ordered LiVSe2.5S0.5 in P1 by DFT (PBEsol) (remark: doubtful: it relaxed to a cell whose proportions differ from the given one's by over 8%) → static ε_r 12.3
ordered inverse spinel magnesium orthostannate in P4122 by DFT (r2SCAN) → bulk modulus 147 GPa
CuAuAl4 in P4/mmm, (001) facet, terminated by a half-occupied layer of Au over 2 Al by DFT (r2SCAN) → Δz of surface Au (positive away from the slab center) -0.37 Å
indium disilicate in C2/m, In self-interstitial (In(i)), at the defect's most favorable μ limit by r²SCAN with HSE06 band edges (remark: further charges may be stable) → defect formation energy at the valence band maximum (q = +3) -5.67 eV, defect formation energy at the valence band maximum (q = +2) -2.54 eV
BaHgIn3 in I4mm by DFT (r2SCAN) → (ρλ)_max (worst transport axis) 28.3 ×10⁻¹⁶ Ω m²
CuNi2InSb in P3m1 by DFT (r2SCAN) → density 8.787 g cm⁻³, mean nearest-neighbour distance 2.529 Å, a-axis length 4.168 Å, cell length c 5.244 Å, mean bond length between the Cu site and its 11 nearest neighbours 2.753 Å
Mg5HgS4Te2 in P3m1 by MS0 → heat of formation -1.10 eV per atom
BaSrLaWO6 in P-1 by r²SCAN+U → energy separation between the spin-up and spin-down valence band maxima 2.39 eV, conduction band edge splitting ΔE_c between spin channels 0.29 eV
Ga4GeSb2Te in I-42m by r²SCAN+rVV10 → m_n* parallel to the (001) plane 0.12 mₑ, m_e*[001] 0.14 mₑ
PdSn3 in Cmce by DFT (r2SCAN) → real part of the dielectric function at 633 nm -14, imaginary part of the dielectric function at 633 nm 35
Rb2Bi2(SeO3)3F2 in Cm, p-type carriers by r²SCAN+SOC → Seebeck coefficient at 300 K and a carrier concentration of 1e+18 cm⁻³ 662 μV K⁻¹, Seebeck coefficient at 300 K and a carrier concentration of 1e+19 cm⁻³ 464 μV K⁻¹, Seebeck coefficient at 300 K and a carrier concentration of 1e+20 cm⁻³ 267 μV K⁻¹, Seebeck coefficient at 300 K and a carrier concentration of 1e+21 cm⁻³ 81 μV K⁻¹
rhombohedral C60 polymer (carbon) in R-3m by r²SCAN+rVV10 → electron DOS mass m_de 4.7 mₑ, N_C (300 K) 2.6e+20 cm⁻³, energy of the next conduction band above the lowest one 0.70 eV, hole mass 1.1 mₑ, density-of-states mass m_d* for holes 1.7 mₑ, effective DOS N_v (T = 300 K) 5.4e+19 cm⁻³ [lab value: C (diamond, Fd-3m): hole mass = 1.1 m_e (single crystal, effective mass from Hall data, natural p-type, Hall measurements)]
ScAl2N3 in Cmc21 by hybrid DFT (HSE06) → heat of formation -1.58 eV per atom
Au4SnSb2 in C2/c by DFT (r2SCAN) → shortest Au–Sb bond length 2.75 Å, shortest Au–Sn bond length 2.82 Å
tetragonal ZnSnP2 (101)/tetragonal CuGaSe2 (101) interface, coincidence cell 2 by r²SCAN+rVV10 with dielectric-dependent hybrid r²SCAN band edges (remark: this method missed its lab check) → valence-band edge of the film above that of the substrate 0.18 eV, conduction-band edge of the film above that of the substrate 0.64 eV
ordered KTe0.5S1.5 in P21/c, conduction electrons by r²SCAN+SOC → max. power factor/τ (T = 300 K) 16 ×10¹⁰ W/(m K² s), max. power factor/τ (T = 600 K) 22 ×10¹⁰ W/(m K² s), max. power factor/τ (T = 900 K) 25 ×10¹⁰ W/(m K² s)